DFT results

| Crystal | Symmetry | Case | Theory | Result |
|---|---|---|---|---|
| Ni3ScSi2 | P6/mmm, #191 | - | r2SCAN | G 101 GPa; elastic modulus (E) 255 GPa; Poisson's ratio ν 0.26; mass per unit volume 5.97 g cm⁻³; hydrostatic bulk modulus 174 GPa; universal anisotropy index A^U 0.09 |
| scandium tantalate (010) [P2/c] on top of silicon diselenide (110) [Ibam] | - | - | r2SCAN+rVV10 with HSE06 band edges | ΔEv (film relative to the substrate) -1.85 eV; ΔEc (film relative to the substrate) 1.29 eV |
| MgCu6OF11 | P1, #1 | - | r2SCAN+U | mean net atomic charge of Cu from Bader analysis 1.29 e; mean net atomic charge of Mg from Bader analysis 1.79 e; mean net atomic charge of O from Bader analysis -1.13 e; mean net atomic charge of F from Bader analysis -0.77 e |
| Bi4Ti3Sr | Fmmm, #69 | - | r2SCAN+rVV10 | R(450 nm) 44 %; R(550 nm) 47 %; R(633 nm) 55 %; R(650 nm) 56 % |
| Ga2GeBi | I-42d, #122 | - | r2SCAN+rVV10 | abs(CQ) for Ge 6.31 MHz; max. NQR freq. (Ge) 1.05 MHz; Bi-site Vzz 3.85 ×10²¹ V/m²; Bi-site field-gradient asymmetry parameter 0.00; abs(CQ) for Bi 39.3 MHz; max. NQR freq. (Bi) 6.54 MHz |
| Ga2Zn3 | P-3m1, #164 | - | r2SCAN | lowest Γ-point phonon frequency excluding acoustic modes (imaginary reported as negative) 67.43 cm^-1 |
| SnZnAu4La2 | P-3m1, #164 | - | r2SCAN | bare Drude plasma energy 4.27 eV; minimum unscreened plasma energy over polarizations 3.58 eV; lowest-energy plasmon 11.69 eV; plasmonic figure of merit −ε′/ε″ at 633 nm 0.19; αs (opaque sample) 40 %; VLT (10 nm film) 35 % |
| lead selenide (110) [Fm-3m]/manganese dioxide (110) [P42/mnm] junction, fit 2 | - | - | r2SCAN+rVV10 | work of separation 1.15 J/m^2; shortest interatomic distance across the interface 2.22 Å; interfacial dipole energy -2.28 eV |
| ErOF | R-3m | holes | HSE06 | maximum power factor divided by relaxation time at 300 K 18 ×10¹⁰ W/(m K² s); maximum power factor divided by relaxation time at 600 K 32 ×10¹⁰ W/(m K² s); maximum power factor divided by relaxation time at 900 K 38 ×10¹⁰ W/(m K² s) |
| Cs2TeCl2Br4 | I4/mmm, #139 | at the lattice parameters of Rb2TeCl2Br4 | PET-OMat-S (machine-learned potential) | lowest Γ-point phonon frequency excluding acoustic modes (imaginary reported as negative) 19.72 cm^-1 |
| CsRb2IrCl6 | Pmmn | - | r2SCAN+rVV10 | E_form -1.69 eV per atom |
| CuNi2B | C2/m, #12 | - | r2SCAN | incompressibility 209 GPa |
| In2Cd2PtIrLi2 | P-4m2, #115 | - | r2SCAN | imaginary part of the dielectric constant due to interband transitions at 3 eV 9.0; imaginary part of the dielectric constant due to interband transitions at 5 eV 4.7 |
| silica (001) [P41212] on top of calcium pyrovanadate (100) [P-1] | - | - | r2SCAN+rVV10 with HSE06 band edges | ΔEv (film relative to the substrate) -0.48 eV; ΔEc (film relative to the substrate) 2.56 eV |
| zircon-type YAsO4 | I41/amd | Y on As's site | DD-RSH-CAM | (4+/3+) CTL above the VBM 1.52 eV; (4+/3+) CTL below the CBM 6.63 eV; (1-/2-) CTL above the VBM 4.03 eV; (1-/2-) CTL below the CBM 4.12 eV |
| CuPt2NiSc2 | Ibam, #72 | - | r2SCAN | Cu 3d orbital occupancy per atom 9.8; centre of gravity of the occupied Cu 3d states with respect to the Fermi energy -2.88 eV |